Computed values

## Sr5In2As6 (Pbam)
r2SCAN+rVV10 results
heat of formation: -1.15 eV atom⁻¹

## monoclinic Ba₃GeI₂ (C2/m, monoclinic)
r2SCAN+rVV10 results
rigidity modulus: 13 GPa
elastic modulus: 32 GPa

## orthorhombic LaPd₅Si₂ (Immm, orthorhombic)
r2SCAN results
absorptive part of the interband relative permittivity at 0.5 eV: 70
absorptive part of the interband relative permittivity at 0.75 eV: 47
absorptive part of the interband relative permittivity at 1 eV: 40
absorptive part of the interband relative permittivity at 1.25 eV: 33
absorptive part of the interband relative permittivity at 1.5 eV: 23
absorptive part of the interband relative permittivity at 2 eV: 18

## scheelite-type lead molybdate, temperature: 900, bands: hse06, carriers: electrons, doping: 19
r2SCAN's bands fitted to HSE06's (with spin-orbit coupling) results
bandgap of the input band structure (HSE06 with SOC): 3.59 eV

## Au3As (Pmmn)
r2SCAN results
bulk modulus: 75 GPa

## monoclinic CaSmMgNbO₆ (Pc, monoclinic)
HSE06 results
remark: 4f levels left out
calculated minimum direct energy gap: 5.41 eV

## Cu₃Hf on top of amorphous ZrO₂
r2SCAN with HSE06 band edges results
remark: a learned potential made the glass; doubtful
hole barrier height: 4.04 eV

## monoclinic La₃Rh₂In₃ (C2/m, monoclinic)
r2SCAN results
mean net atomic charge of La from Bader analysis: 1.31 e
mean net atomic charge of Rh from Bader analysis: -1.17 e
mean net atomic charge of In from Bader analysis: -0.53 e

## orthorhombic Ta₅Ni (Cmmm, orthorhombic)
PET-OMat-S (machine-learned potential) results
G_VRH: 56.55 GPa
Young's modulus E in the Hill approximation: 154.7 GPa
energy relative to the P4/mmm phase: 9.81 meV atom⁻¹
ν (Hill average): 0.367
polycrystalline longitudinal sound velocity: 4.152 km/s
isotropic aggregate V_S: 1.901 km/s

## monoclinic C₁₀H₈Br₄N₂Pt (Pc, monoclinic)
r2SCAN+rVV10 shifted to the HSE06 gap results
RI (long-wavelength limit): 2.05
high-frequency relative permittivity: 4.19
real part of the complex refractive index at 589 nm: 2.17
zero-frequency electronic birefringence Δn(0): 0.057
refractive-index anisotropy at 589 nm: 0.085
Abbe no.: 9.3

## Sc2NiAg (P4/mmm)
r2SCAN results
reflectivity for light of wavelength 450 nm: 36 %
reflectivity for light of wavelength 550 nm: 34 %
reflectivity for light of wavelength 633 nm: 41 %
reflectivity for light of wavelength 650 nm: 44 %

## Zr4AgZn5 (P4/mmm)
r2SCAN results
bulk modulus: 111 GPa